Computed values

Calculations on BeAg2PbSe4 (I-4) (on the lattice of BeAg2GeSe4) with DFT-PBEsol yield a lowest Γ-point phonon frequency excluding acoustic modes (imaginary reported as negative) of -25.87 1/cm.

Calculations on the strontium bismuth fluoride Sr5Bi3F (I4/mcm, no. 140) with r²SCAN + spin-orbit coupling (remark: The undoped crystal's own electrons and holes change the coefficient by 10 μV/K or more up to 10¹⁸ per cm³ at 300 K, up to 10¹⁹ at 600 K and up to 10¹⁹ at 900 K, and the second set's often at heavier doping and lower temperature too. Those values hang on the gap, and on giving electrons and holes the same relaxation time. r2SCAN usually makes a gap too narrow. HSE06 gives these bands a gap of 0.01 eV) yield an intrinsic Seebeck coefficient along the a axis at 300 K of 38 μV/K, an intrinsic Seebeck coefficient along the a axis at 600 K of 73 μV/K, an intrinsic Seebeck coefficient along the a axis at 900 K of 81 μV/K, an intrinsic c-axis thermopower at 300 K of -226 μV/K, an intrinsic c-axis thermopower at 600 K of -214 μV/K and an intrinsic c-axis thermopower at 900 K of -213 μV/K.

Calculations on CaScZrPt2 intermetallic (I-4m2, no. 119) with DFT (r2SCAN) yield an incompressibility of 103 GPa.

With DFT (r2SCAN), we obtain for ZrRh4Al5 intermetallic (P4/mmm, no. 123) an absorptive part of the interband relative permittivity at 0.5 eV of 51, an absorptive part of the interband relative permittivity at 0.75 eV of 45, an absorptive part of the interband relative permittivity at 1 eV of 36, an absorptive part of the interband relative permittivity at 1.25 eV of 29, an absorptive part of the interband relative permittivity at 1.5 eV of 25 and an absorptive part of the interband relative permittivity at 2 eV of 16.

Calculations on Sc4SiN3 (P63/mmc, no. 194) with DFT (r2SCAN) yield an incompressibility of 165 GPa.

With hybrid DFT (HSE06), we obtain for the sodium copper rhodium oxide Na2CuRhO4 (P2/m, no. 10) a calculated smallest direct gap of 0.45 eV.

With DFT (r2SCAN), we obtain for CrB-type CaSi (Cmcm) an α_V/3 at 300 K of 12.9 ppm/°C, a mean CLTE, 300 K to 1000 K of 13.8 ppm/°C, a coefficient of thermal expansion at 300 K in the full quasiharmonic approximation of 13.7 ppm/°C, an average Gruneisen parameter at 300 K of 1.33, a rate of pressure rise with temperature at constant volume at 300 K of 2.1 MPa/K and a volumetric expansion from zero-point vibrations relative to the static lattice of 0.64 % of volume.

Calculations on YOsGeSi (P21/m, no. 11) with DFT (r2SCAN) yield an absorptive part of the interband relative permittivity at 0.5 eV of 23, an absorptive part of the interband relative permittivity at 0.75 eV of 15, an absorptive part of the interband relative permittivity at 1 eV of 17, an absorptive part of the interband relative permittivity at 1.25 eV of 14, an absorptive part of the interband relative permittivity at 1.5 eV of 13 and an absorptive part of the interband relative permittivity at 2 eV of 13.

Calculations on holes in Sr2Ca2BiSbO (I4mm) with HSE06 + spin-orbit coupling yield a Seebeck coefficient α for a doping density of 1e+18/cm³ at 300 K of 383 μV/K, a Seebeck coefficient α for a doping density of 1e+19/cm³ at 300 K of 199 μV/K and a Seebeck coefficient α for a doping density of 1e+20/cm³ at 300 K of 68 μV/K.

Calculations on Hf2Cr3Fe intermetallic (R-3m, no. 166) with DFT-PBEsol yield a density of electronic states g(E) within roughly 0.2 eV on either side of the Fermi level of 0.977 states/eV per atom, a spin polarisation near the Fermi level of 3.50 % and a maximum spin magnetic moment on a single atom of 0.388 μB.

With DFT (r2SCAN), we obtain for BaMgZnS3 (Cmcm) a hole eff. mass (c direction) of 0.50 mₑ, a m*_h,a of 1.5 mₑ and a hole effective mass along [010] of 2.3 mₑ.

With r²SCAN+rVV10, we obtain for the calcium lanthanum nitride CaLaN (P4/nmm, no. 129) a reflectance at 450 nm of 20 %, a reflectance at 550 nm of 21 %, a reflectance at 633 nm of 43 % and a reflectance at 650 nm of 47 %.